According to r²SCAN+rVV10, InF (Pnma) has an electric field gradient (EFG) V$_{zz}$ at indium nuclei of -11.0 ×10²¹ V/m², an In-site field-gradient asymmetry parameter of 0.37, a magnitude of e²qQ/h at the In site of 206 MHz, a highest ν$_{NQR}$(In) of 34.0 MHz, an electric field gradient (EFG) V$_{zz}$ at fluorine nuclei of -4.38 ×10²¹ V/m² and a F-site field-gradient asymmetry parameter of 0.49.

At the r²SCAN level, Cu2Au8Ga (C2/m) shows an electric field gradient (EFG) V$_{zz}$ at copper nuclei of -0.38 ×10²¹ V/m², a Cu-site field-gradient asymmetry parameter of 0.73, a magnitude of e²qQ/h at the Cu site of 2.04 MHz, a highest ν$_{NQR}$(Cu) of 1.11 MHz, an electric field gradient (EFG) V$_{zz}$ at gallium nuclei of -4.93 ×10²¹ V/m² and a Ga-site field-gradient asymmetry parameter of 0.35.

According to r²SCAN, Sn$_{2}$AgLa$_{3}$ (No. 62) has an electric field gradient (EFG) V$_{zz}$ at silver nuclei of 13.7 ×10²¹ V/m² and an Ag-site field-gradient asymmetry parameter of 0.01.

At the r²SCAN level, Sr$_{6}$YAlB$_{6}$O$_{18}$ (No. 148) shows an electric field gradient (EFG) V$_{zz}$ at aluminum nuclei of 0.015 ×10²¹ V/m², an Al-site field-gradient asymmetry parameter of 0.00, a magnitude of e²qQ/h at the Al site of 0.053 MHz, a highest ν$_{NQR}$(Al) of 0.016 MHz, an electric field gradient (EFG) V$_{zz}$ at boron nuclei of 2.67 ×10²¹ V/m² and a B-site field-gradient asymmetry parameter of 0.19.

According to r²SCAN, GaRu$_{6}$Nb$_{5}$ (No. 12) has an electric field gradient (EFG) V$_{zz}$ at gallium nuclei of 1.50 ×10²¹ V/m², a Ga-site field-gradient asymmetry parameter of 0.68, a magnitude of e²qQ/h at the Ga site of 6.18 MHz and a highest ν$_{NQR}$(Ga) of 3.32 MHz.

At the r²SCAN level, GaZnCa$_{3}$ (No. 63) shows an electric field gradient (EFG) V$_{zz}$ at zinc nuclei of -0.58 ×10²¹ V/m², a Zn-site field-gradient asymmetry parameter of 0.05, a magnitude of e²qQ/h at the Zn site of 1.71 MHz, a highest ν$_{NQR}$(Zn) of 0.513 MHz, an electric field gradient (EFG) V$_{zz}$ at gallium nuclei of 0.70 ×10²¹ V/m² and a Ga-site field-gradient asymmetry parameter of 0.27.

According to r²SCAN, InNi$_{4}$Y (No. 216) has an electric field gradient (EFG) V$_{zz}$ at yttrium nuclei of 0.00 ×10²¹ V/m², an electric field gradient (EFG) V$_{zz}$ at nickel nuclei of -3.39 ×10²¹ V/m², a Ni-site field-gradient asymmetry parameter of 0.00, a magnitude of e²qQ/h at the Ni site of 13.3 MHz, a highest ν$_{NQR}$(Ni) of 6.64 MHz and an electric field gradient (EFG) V$_{zz}$ at indium nuclei of 0.00 ×10²¹ V/m².

At the r²SCAN+rVV10 level, Ag$_{3}$SbCl$_{8}$ (No. 21) shows an electric field gradient (EFG) V$_{zz}$ at antimony nuclei of -5.66 ×10²¹ V/m², a Sb-site field-gradient asymmetry parameter of 0.05, a magnitude of e²qQ/h at the Sb site of 74.3 MHz and a highest ν$_{NQR}$(Sb) of 22.3 MHz.

At the r²SCAN level, Os$_{3}$MgB$_{4}$ (No. 63) shows an electric field gradient (EFG) V$_{zz}$ at magnesium nuclei of 1.00 ×10²¹ V/m², a Mg-site field-gradient asymmetry parameter of 0.25, a magnitude of e²qQ/h at the Mg site of 4.82 MHz and a highest ν$_{NQR}$(Mg) of 1.43 MHz.

At the r²SCAN+rVV10 level, C$_{32}$H$_{34}$Cl$_{4}$O$_{6}$W$_{2}$ (No. 2) shows an electric field gradient (EFG) V$_{zz}$ at tungsten nuclei of 17.1 ×10²¹ V/m² and a W-site field-gradient asymmetry parameter of 0.21.

According to r²SCAN, Al$_{3}$Ag$_{2}$ (No. 166) has an electric field gradient (EFG) V$_{zz}$ at silver nuclei of -3.11 ×10²¹ V/m² and an Ag-site field-gradient asymmetry parameter of 0.00.

According to r²SCAN, Pd$_{5}$Ca$_{2}$Ge$_{2}$ (No. 123) has an electric field gradient (EFG) V$_{zz}$ at germanium nuclei of 4.23 ×10²¹ V/m², a Ge-site field-gradient asymmetry parameter of 0.00, a magnitude of e²qQ/h at the Ge site of 20.0 MHz and a highest ν$_{NQR}$(Ge) of 3.34 MHz.

At the r²SCAN level, GaZn$_{2}$Pt$_{8}$ (No. 12) shows an electric field gradient (EFG) V$_{zz}$ at zinc nuclei of -2.56 ×10²¹ V/m², a Zn-site field-gradient asymmetry parameter of 0.18, a magnitude of e²qQ/h at the Zn site of 7.56 MHz, a highest ν$_{NQR}$(Zn) of 2.25 MHz, an electric field gradient (EFG) V$_{zz}$ at gallium nuclei of -4.80 ×10²¹ V/m² and a Ga-site field-gradient asymmetry parameter of 0.57.

According to r²SCAN, Mg$_{2}$Ca$_{2}$Ba (No. 127) has an electric field gradient (EFG) V$_{zz}$ at barium nuclei of 7.24 ×10²¹ V/m², a Ba-site field-gradient asymmetry parameter of 0.00, a magnitude of e²qQ/h at the Ba site of 41.3 MHz, a highest ν$_{NQR}$(Ba) of 20.7 MHz, an electric field gradient (EFG) V$_{zz}$ at calcium nuclei of 1.39 ×10²¹ V/m² and a Ca-site field-gradient asymmetry parameter of 0.89.

According to r²SCAN, Ga$_{2}$RhCoFe$_{2}$Ti$_{2}$ (No. 115) has an electric field gradient (EFG) V$_{zz}$ at titanium nuclei of 0.64 ×10²¹ V/m², a Ti-site field-gradient asymmetry parameter of 0.85, a magnitude of e²qQ/h at the Ti site of 3.84 MHz, a highest ν$_{NQR}$(Ti) of 0.759 MHz, an electric field gradient (EFG) V$_{zz}$ at cobalt nuclei of -0.57 ×10²¹ V/m² and a Co-site field-gradient asymmetry parameter of 0.12.

According to r²SCAN, Pd$_{5}$Sc$_{2}$Ge (No. 55) has an electric field gradient (EFG) V$_{zz}$ at scandium nuclei of -0.47 ×10²¹ V/m², a Sc-site field-gradient asymmetry parameter of 0.71, a magnitude of e²qQ/h at the Sc site of 2.48 MHz, a highest ν$_{NQR}$(Sc) of 0.504 MHz, an electric field gradient (EFG) V$_{zz}$ at germanium nuclei of 5.43 ×10²¹ V/m² and a Ge-site field-gradient asymmetry parameter of 0.95.

At the r²SCAN+rVV10 level, Ta$_{4}$NiTe$_{4}$ (No. 55) shows an electric field gradient (EFG) V$_{zz}$ at nickel nuclei of 6.64 ×10²¹ V/m², a Ni-site field-gradient asymmetry parameter of 0.01, a magnitude of e²qQ/h at the Ni site of 26.0 MHz and a highest ν$_{NQR}$(Ni) of 13.0 MHz.

According to r²SCAN+U, Pu2NCl3 (Iba2) has an electric field gradient (EFG) V$_{zz}$ at nitrogen nuclei of 1.27 ×10²¹ V/m², a N-site field-gradient asymmetry parameter of 0.36, a magnitude of e²qQ/h at the N site of 0.629 MHz and a highest ν$_{NQR}$(N) of 0.529 MHz.

According to r²SCAN, AlNi$_{12}$V$_{3}$ (No. 187) has an electric field gradient (EFG) V$_{zz}$ at aluminum nuclei of 0.61 ×10²¹ V/m², an Al-site field-gradient asymmetry parameter of 0.00, a magnitude of e²qQ/h at the Al site of 2.17 MHz and a highest ν$_{NQR}$(Al) of 0.652 MHz.

At the r²SCAN level, Ni$_{14}$WTi (No. 123) shows an electric field gradient (EFG) V$_{zz}$ at titanium nuclei of -0.59 ×10²¹ V/m², a Ti-site field-gradient asymmetry parameter of 0.00, a magnitude of e²qQ/h at the Ti site of 3.54 MHz and a highest ν$_{NQR}$(Ti) of 0.759 MHz.

At the r²SCAN level, La$_{5}$Si$_{3}$O$_{13}$ (No. 176) shows an electric field gradient (EFG) V$_{zz}$ at silicon nuclei of -0.74 ×10²¹ V/m² and a Si-site field-gradient asymmetry parameter of 0.66.

At the r²SCAN level, SnPb$_{2}$Pt$_{2}$NiCe$_{3}$ (No. 38) shows an electric field gradient (EFG) V$_{zz}$ at tin nuclei of -8.75 ×10²¹ V/m².

At the r²SCAN+rVV10 level, ScY$_{2}$LaSb$_{4}$ (No. 10) shows an electric field gradient (EFG) V$_{zz}$ at lanthanum nuclei of 0.77 ×10²¹ V/m², a La-site field-gradient asymmetry parameter of 0.83, a magnitude of e²qQ/h at the La site of 3.83 MHz, a highest ν$_{NQR}$(La) of 0.759 MHz, an electric field gradient (EFG) V$_{zz}$ at scandium nuclei of -0.24 ×10²¹ V/m² and a Sc-site field-gradient asymmetry parameter of 0.37.

At the r²SCAN+U level, Cs3MoF6 (Fm-3m) shows an electric field gradient (EFG) V$_{zz}$ at molybdenum nuclei of 0.00 ×10²¹ V/m², an electric field gradient (EFG) V$_{zz}$ at fluorine nuclei of 5.71 ×10²¹ V/m² and a F-site field-gradient asymmetry parameter of 0.00.